Calculated properties

* Ca3 O6 S1 (Cmc21): HSE06 hybrid DFT calculated bandgap energy 4.38 eV
* RbBiCl14 (P1): r²SCAN+rVV10 Bader partial charge averaged over Rb sites 0.90 e, Bader partial charge averaged over Bi sites 1.71 e, Bader partial charge averaged over Cl sites -0.19 e
* pyrochlore Tb2Sn2O7, at 300 K: r2SCAN meta-GGA phonon frequency below which 50% of the heat is carried 48 1/cm, phonon frequency below which 90% of the heat is carried 207 1/cm
* Fe1 La2 Sn1 (Pnma): HSE06 hybrid DFT (remark: doubtful: it includes the strain energy of another functional's geometry) ΔEf -0.05 eV/atom
* Hf3 Ir1 Zr2 (R-3m): HSEsol lowest optical phonon frequency at Γ (imaginary shown as negative) 52.02 1/cm
* Sc2MnIr2NiAl2 (P-4m2): BLYP net magnetic moment μ 0.20 μ_B/atom
* amorphous Si59Al27Y14 oxynitride with 18% N: a learned potential specific mass 3.014 g cm⁻³, atomic number density ρ0 77.419 atoms/nm³, cation coordination number (average) 4.416
* C12H4Br4O2 (P21/c): HSE06 hybrid DFT calculated smallest valence-to-conduction band separation at the same k-point 1.65 eV, bandgap calculated with spin–orbit coupling (SOC) 1.51 eV
* C2 N1 Ti3 (Immm): r2SCAN meta-GGA r.m.s. amplitude of vibration of nitrogen parallel to the a axis at 298 K 0.057 angstrom, rms vibrational amplitude of N in the b direction at 298 K 0.058 angstrom, rms vibrational amplitude of nitrogen in the c direction at 298 K 0.056 angstrom
* C6 Cd1 N6 Pd1 (Fm-3m): r2SCAN meta-GGA calculated smallest valence-to-conduction band separation at the same k-point 4.67 eV
* Ba1 S2 Se1 V1 (Amm2): r2SCAN meta-GGA average vanadium spin moment with its induced spin polarisation included 1.02 μ_B
* C2 Hf2 N1 W1 (Imm2): r²SCAN+SOC electronic DOS in a window of about ±0.2 eV centered on the Fermi energy 0.292 states/eV per atom
* Ir2 Nb1 (I41/amd): r2SCAN meta-GGA V/N 15.2 Å³ per atom
* S7 Se1 Ti2 W2 (P3m1): rVV10 incompressibility 52 GPa
* Al4 Y1 Zr1 (F-43m): r2SCAN meta-GGA average atomic basin volume of yttrium from Bader analysis 16.0 Å3, average atomic basin volume of zirconium from Bader analysis 18.8 Å3, average atomic basin volume of aluminum from Bader analysis 19.5 Å3
* Ba1 Cu2 Si1 (R-3m): DFT (PBEsol) Debye temperature from elastic constants 274.7 K